First-principles data

We ran r2SCAN meta-GGA on AcHg$_2$Al$_2$ (space group P4/nmm) and found that its ΔE$_{hull}$ is 0.0 meV atom⁻¹, its cohesive energy (E$_{coh}$) is 2.77 eV/atom, its DOS(E$_F$) is 0.31 per eV per atom, its bare Sommerfeld coefficient is 3.65 mJ/(mol K²), its crystal density is 9.55 g/cm^3 and its formation energy E$_f$ calculated with spin–orbit coupling (SOC) is -0.501 eV/atom.
When Ba3NiZn3 (space group C2/m) is calculated with r2SCAN meta-GGA, the ΔE$_{hull}$ is 67 meV atom⁻¹, the cohesive energy (E$_{coh}$) is 2.29 eV/atom, the DOS(E$_F$) is 0.63 per eV per atom, the bare Sommerfeld coefficient is 10.43 mJ/(mol K²) and the crystal density is 5.28 g/cm^3.
When MgAu$_{12}$Al$_6$ (space group R-3) is calculated with r2SCAN meta-GGA, the ΔE$_{hull}$ is 69 meV atom⁻¹, the cohesive energy (E$_{coh}$) is 3.69 eV/atom, the DOS(E$_F$) is 0.28 per eV per atom, the bare Sommerfeld coefficient is 12.5 mJ/(mol K²), the crystal density is 12.76 g/cm^3 and the formation energy E$_f$ calculated with spin–orbit coupling (SOC) is -0.324 eV/atom.
When amorphous arsenic-antimony-sulfur (29 at.% As, 35 at.% Sb and 36 at.% S) is calculated with r2SCAN+rVV10 (remark: a learned potential made the glass), the vibrational entropy S$_{vib}$ at room temperature is 4.64 k_B per atom and the zero-point energy per atom is 29.3 meV atom⁻¹.
We ran r2SCAN meta-GGA on Ca$_3$Pd$_7$P$_4$ (space group C2/m) and found that its ΔE$_{hull}$ is 45 meV atom⁻¹, its cohesive energy (E$_{coh}$) is 4.35 eV/atom, its DOS(E$_F$) is 0.45 per eV per atom, its bare Sommerfeld coefficient is 14.7 mJ/(mol K²) and its crystal density is 6.98 g/cm^3.
We ran r2SCAN+rVV10 on BaAu$_2$SnSe$_4$ (space group I222) and found that its C$_v$(50 K) is 103.2 J/(mol K), its C$_v$(100 K) is 154.4 J/(mol K), its C$_v$(200 K) is 184.8 J/(mol K), its C$_v$(298 K) is 192.8 J/(mol K), its C$_v$(600 K) is 197.6 J/(mol K) and its C$_v$(1000 K) is 199.2 J/(mol K).
We ran r2SCAN meta-GGA on ZrPdPt4 (space group Cmcm) and found that its ΔE$_{hull}$ is 11 meV atom⁻¹, its cohesive energy (E$_{coh}$) is 6.18 eV/atom, its DOS(E$_F$) is 0.57 per eV per atom, its bare Sommerfeld coefficient is 8.10 mJ/(mol K²), its crystal density is 17.01 g/cm^3 and its formation energy E$_f$ calculated with spin–orbit coupling (SOC) is -0.730 eV/atom.
We ran r2SCAN meta-GGA on CuPS3 (space group P42/mnm) and found that its C$_v$(50 K) is 29.0 J/(mol K), its C$_v$(100 K) is 59.0 J/(mol K), its C$_v$(200 K) is 92.5 J/(mol K), its C$_v$(298 K) is 107.0 J/(mol K), its C$_v$(600 K) is 119.5 J/(mol K) and its C$_v$(1000 K) is 123.0 J/(mol K).
We ran DFT (PBEsol) on Mo$_3$Ir (space group Pm-3n) and found that its isotropically averaged linear thermal expansion coefficient (TEC) at room temperature is 6.729 ×10⁻⁶ K⁻¹, its thermodynamic Grüneisen parameter γ$_{th}$ at room temperature is 2.301, its C$_p$(300 K) is 99.00 J/(mol K) and its entropy at 298.15 K is 140.72 J/(mol K).
When ScMgNi$_2$ (space group Fm-3m) is calculated with r2SCAN meta-GGA, the ΔE$_{hull}$ is 65 meV atom⁻¹, the cohesive energy (E$_{coh}$) is 4.06 eV/atom, the DOS(E$_F$) is 0.71 per eV per atom, the bare Sommerfeld coefficient is 6.68 mJ/(mol K²) and the crystal density is 5.29 g/cm^3.
When Ca$_6$Mg$_{23}$ (space group Fm-3m) is calculated with r2SCAN meta-GGA, the ΔE$_{hull}$ is 6 meV atom⁻¹, the cohesive energy (E$_{coh}$) is 1.86 eV/atom, the DOS(E$_F$) is 0.56 per eV per atom, the bare Sommerfeld coefficient is 38.3 mJ/(mol K²) and the crystal density is 1.72 g/cm^3.
We ran r2SCAN meta-GGA on Y$_5$Co$_2$Au (space group I4/mcm) and found that its ΔE$_{hull}$ is 36 meV atom⁻¹, its cohesive energy (E$_{coh}$) is 4.47 eV/atom, its DOS(E$_F$) is 0.83 per eV per atom, its bare Sommerfeld coefficient is 15.60 mJ/(mol K²), its crystal density is 6.60 g/cm^3 and its formation energy E$_f$ calculated with spin–orbit coupling (SOC) is -0.304 eV/atom.
When ScMn$_2$Al$_4$ (space group I4/mmm) is calculated with PBEsol+DMFT, the Sommerfeld coefficient is 39.137 mJ/(mol K²).
When Cs$_2$AgU$_3$Se$_8$ (space group Cm) is calculated with r2SCAN+rVV10, the ΔE$_{hull}$ is 76 meV atom⁻¹, the cohesive energy (E$_{coh}$) is 4.51 eV/atom, the DOS(E$_F$) is 0.13 per eV per atom, the bare Sommerfeld coefficient is 4.5 mJ/(mol K²), the crystal density is 5.72 g/cm^3 and the formation energy E$_f$ calculated with spin–orbit coupling (SOC) is -1.352 eV/atom.
When Cr2ReO6 (space group P42/mnm) is calculated with r2SCAN+U, the S$_{vib}$(50 K) is 3.6 J/(mol K), the S$_{vib}$(100 K) is 21.6 J/(mol K), the S$_{vib}$(200 K) is 75.6 J/(mol K), the S$_{vib}$(298 K) is 130.5 J/(mol K), the S$_{vib}$(600 K) is 258.3 J/(mol K) and the S$_{vib}$(1000 K) is 366.3 J/(mol K).
When Mn$_2$Al (space group I4/mmm) is calculated with PBEsol+DMFT, the Sommerfeld coefficient is 8.967 mJ/(mol K²).
When Hf$_3$Pd$_2$In$_3$ (space group P-62m) is calculated with PBEsol+DMFT, the Sommerfeld coefficient is 13.056 mJ/(mol K²).
When YFeNi$_2$ (space group P6$_3$/mmc) is calculated with r2SCAN meta-GGA, the ΔE$_{hull}$ is 38 meV atom⁻¹, the cohesive energy (E$_{coh}$) is 4.76 eV/atom, the DOS(E$_F$) is 0.57 per eV per atom, the bare Sommerfeld coefficient is 5.40 mJ/(mol K²) and the crystal density is 6.71 g/cm^3.
We ran r2SCAN meta-GGA on GaSiCN (space group P3m1) and found that its lowest ω$_{opt}$(Γ) (< 0 if imaginary) is 200.0 cm⁻¹, its isotropically averaged linear thermal expansion coefficient (TEC) at room temperature is 2.998 ×10⁻⁶ K⁻¹, its in-plane (⊥ c) coefficient of linear thermal expansion at room temperature is 3.045 ×10⁻⁶ K⁻¹, its linear thermal expansion coefficient parallel to the c axis at room temperature is 2.904 ×10⁻⁶ K⁻¹, its thermodynamic Grüneisen parameter γ$_{th}$ at room temperature is 0.809 and its C$_p$(300 K) is 61.48 J/(mol K).
We ran r2SCAN meta-GGA on CeMgPd2As2 (space group P-3m1) and found that its ΔE$_{hull}$ is 0.0 meV atom⁻¹, its cohesive energy (E$_{coh}$) is 4.26 eV/atom, its DOS(E$_F$) is 0.52 per eV per atom, its bare Sommerfeld coefficient is 7.32 mJ/(mol K²) and its crystal density is 7.74 g/cm^3.
When Hf$_5$Mn$_4$Ni (space group P4/mmm) is calculated with r2SCAN meta-GGA, the ΔE$_{hull}$ is 110 meV atom⁻¹, the cohesive energy (E$_{coh}$) is 5.04 eV/atom, the DOS(E$_F$) is 0.64 per eV per atom, the bare Sommerfeld coefficient is 15.0 mJ/(mol K²), the crystal density is 11.72 g/cm^3 and the formation energy E$_f$ calculated with spin–orbit coupling (SOC) is -0.115 eV/atom.
We ran PBEsol+DMFT on MnCo (space group Cmmm) (remark: not the ground state) and found that its Sommerfeld coefficient is 20.30 mJ/(mol K²).
We ran r2SCAN+U on U$_2$(C$_2$O$_4$)F$_6$·2H$_2$O (space group C2/c) and found that its C$_v$(50 K) is 58 J/(mol K), its C$_v$(100 K) is 154 J/(mol K), its C$_v$(200 K) is 270 J/(mol K), its C$_v$(298 K) is 330 J/(mol K), its C$_v$(600 K) is 406 J/(mol K) and its C$_v$(1000 K) is 444 J/(mol K).
When CrVO4-type iron(III) phosphate (FePO4) is calculated with r2SCAN+U, the C$_v$(50 K) is 9.0 J/(mol K), the C$_v$(100 K) is 34.2 J/(mol K), the C$_v$(200 K) is 73.2 J/(mol K), the C$_v$(298 K) is 97.2 J/(mol K), the C$_v$(600 K) is 129.6 J/(mol K) and the C$_v$(1000 K) is 141.6 J/(mol K).